formula  symmetry  system  theory  remark  result
MgBaAsF  P4/nmm, no. 129  -  r²SCAN  -  electron mass (in the ab plane) 0.41 m_e; electron mass (along c) 0.79 m_e
rhombohedral chromium(III) sulfide  -  -  r²SCAN  -  mean on site force constant (Cr) 178 N/m; mean on site force constant (S) 155 N/m
TiMnSm₂O₆  P2₁/c, no. 14  -  r2SCAN+U  -  bulk modulus 173 GPa
LaRh₂/diamond (111)  -  -  r2SCAN with HSE06 band edges  this method failed its lab check  electron barrier 3.98 eV; hole barrier 1.31 eV
K4AuBr2Cl  P2/m  on the lattice of Rb4AuBr2Cl  r²SCAN  -  lowest optical phonon at the zone centre (negative if imaginary) 35.53 cm⁻¹; mean electronic relative permittivity 2.527; long-wavelength refractive index (mean over directions) 1.589
GaFr₃O₃  C2/m, no. 12  -  HSE  -  calculated least direct gap 3.54 eV; calculated band gap with spin-orbit coupling 3.50 eV; calculated least direct gap with spin-orbit coupling 3.53 eV
Ca3Cu2Ga4  C2/m  -  r²SCAN  -  plasma frequency 3.88 eV; rms Fermi velocity 5.33 ×10⁵ m/s; resistivity times mean free path 19.1 ×10⁻¹⁶ Ω m²; lowest plasma frequency 2.82 eV; highest plasma frequency 4.54 eV; resistivity times mean free path along best axis 13.8 ×10⁻¹⁶ Ω m²
Bi₇Ni₈CrY₈  F4̄3m, no. 216  -  r²SCAN  -  shear modulus 44 GPa; Young's modulus 113 GPa
tetragonal zircon bismuth vanadate  -  n-type conduction  r2SCAN with spin–orbit coupling  -  highest power factor over relaxation time (300 K) 24 ×10¹⁰ W/(m K² s); highest power factor over relaxation time (600 K) 40 ×10¹⁰ W/(m K² s); highest power factor over relaxation time (900 K) 47 ×10¹⁰ W/(m K² s)
AlCu₄Y₅  P4/mmm, no. 123  -  r²SCAN  -  nearest neighbours (Y–Cu) 2.98 Å; nearest neighbours (Y–Al) 3.12 Å
CaPb2UO6  P21/c  -  r²SCAN  -  electron Frohlich coupling 12.4; mean longitudinal polar phonon 43 meV
Zn₂ScY  P4/mmm, no. 123  -  r2SCAN+D3(BJ)  -  density of states within about 0.2 eV of the Fermi level 0.785 states/eV per atom; mean Fermi velocity 3.091 10⁵ m/s; Drude plasma energy (mean over directions) 3.872 eV; Drude plasma energy (in the basal plane) 4.349 eV; Drude plasma energy (along c) 2.675 eV; resistivity times mean free path, ρλ (mean over directions) 13.71 10⁻¹⁶ Ω m²
Mn2IrPd5  P4/mmm  -  r²SCAN  -  density 11.82 g/cm³; energy above competing phases 79 meV/atom; cohesive energy 4.53 eV/atom; states at Fermi level 0.85 per eV per atom
NiZrMg  Cmcm, no. 63  -  r²SCAN  metallic, and in good metals electrons carry most of the heat  bulk over shear modulus 1.89; longitudinal sound speed 5.03 km/s; transverse sound speed 2.80 km/s; mean sound speed 3.12 km/s; Debye temperature 351 K; minimum lattice thermal conductivity 0.85 W/(m K)
Ag₂LaBr₅  C2/c, no. 15  -  r2SCAN+rVV10  -  calculated least direct gap 2.94 eV
scandium aluminate perovskite  -  Si incorporated on the Al sublattice  r2SCAN with HSE06 band edges  further charges may be stable  zero phonon line (hole capture at charge 0) 5.73 eV; relaxation energy (hole capture at charge 0) 0.87 eV; mean phonon energy (hole capture at charge 0) 75 meV; lower bound on the Huang Rhys factor (hole capture at charge 0) 11.6; classical barrier to nonradiative capture (hole capture at charge 0) 6.84 eV; emission peak if radiative (hole capture at charge 0) 4.87 eV